Mo6AgS8 Chevrel phase(10-11) surface, top layer Ag, then S | DFT-r2SCAN | WF: 4.90 eV
AgCrTe2 (R-3m), (11-20) surface, 5.9 Å film | DFT-PBEsol | WF: 4.82 eV
ZrWMo (Imma), (110) surface, ending in Zr over WMo | DFT-r2SCAN | WF: 3.49 eV
Ni3Fe(10-10) surface (P63/mmc), top layer 2 Ni, then FeNi | DFT-r2SCAN | WF: 4.81 eV
Au3LaSi2(10-12) surface (P6/mmm) | DFT-r2SCAN | WF: 3.95 eV
Re3BC(130) surface (Cmcm) | DFT-r2SCAN | WF: 4.85 eV
Sn2Au7Rb4(10-11) surface (R-3m), top layer RbAu, then 2 Au | DFT-r2SCAN | WF: 2.57 eV
MnW2B2(100) surface (P4/mbm), top layer B, then W | DFT-r2SCAN | WF: 4.65 eV
Cu3NiLa3(100) surface (C2/m), 10.0 Å thick layer | DFT-r2SCAN | WF: 3.08 eV
CuSmSb2(102) surface (P4/nmm) | DFT-r2SCAN | WF: 4.05 eV
Sc3IrAg2 (Cmmm), (001) surface, ending in 3 Sc over Ir2Ag | DFT-r2SCAN | WF: 3.30 eV
Ru2CeSi2(101) surface (I4/mmm), top layer Si, then Ru | DFT-r2SCAN | WF: 4.69 eV
Al5C3N(10-12) surface (P63/mmc), top layer half a layer of Al, then Al, half a layer of N, C, half a layer of Al and Al | DFT-r2SCAN | WF: 3.76 eV
CaMgZn2Al (I-4m2), (100) surface, 10.5 Å film | DFT-PBEsol | WF: 3.66 eV
Ru4Rh5 (I4/mmm), (100) surface | DFT-r2SCAN | WF: 4.44 eV
nickel disilicide(331) surface (Fm-3m), spin-paired calculation | DFT-r2SCAN | WF: 4.80 eV; vs measured: NiSi2 (Fm-3m): work function = 5.03 eV
Pr4Bi3 (I-43d), (110) surface, ending in Bi over Pr | r2SCAN+rVV10 | WF: 3.72 eV
Ga2NiLa5(010) surface (Pbam), top layer Ga, then La | DFT-r2SCAN | WF: 3.02 eV
Sc6GeTe5(010) surface (C2/m), 18.3 Å thick layer | HSEsol | WF: 3.20 eV
In2Hg2Te(01-12) surface (R-3m) | r2SCAN+rVV10 | WF: 4.15 eV
ZnAg4Sc5(100) surface (P4/mmm), top layer 4 Ag (out of Ag4Zn), then 5 Sc | DFT-r2SCAN | WF: 3.97 eV
InPd2Sr5(110) surface (I4/mcm), top layer Sr4Pd2, then Pd | DFT-r2SCAN | WF: 2.73 eV
Ni2Pt4Fe3(100) surface (C2/m), 7.8 Å thick layer | HSE12s | WF: 4.37 eV
Ga2Os(111) surface (Fddd) | DFT-r2SCAN | WF: 4.56 eV
V9Ir (C2/m), (110) surface, 7.9 Å film | DFT-PBEsol | WF: 4.26 eV
AuMoZr2(110) surface (P4/mmm), 7.2 Å thick layer | HSE03+SOC | WF: 4.11 eV
ZrV2 (P63/mmc), (0001) surface, ending in 3 V over Zr | DFT-r2SCAN | WF: 4.34 eV
SrAg2Al2 (P4/nmm), (110) surface, 6.6 Å film | DFT-r2SCAN | WF: 3.51 eV
NiZr2P(10-1) surface (P21/m), spin-paired calculation | DFT-r2SCAN | WF: 3.05 eV
InPt5Sc4(100) surface (P4/mmm), top layer 5 Pt, then Sc4In | DFT-r2SCAN | WF: 4.97 eV
Ga3Ba3Si(011) surface (Imm2), top layer Ba, then Ga and Si | DFT-r2SCAN | WF: 2.42 eV
Bi8Te3(01-12) surface (R-3m), top layer Bi, then Te and Bi | r2SCAN+rVV10 | WF: 4.18 eV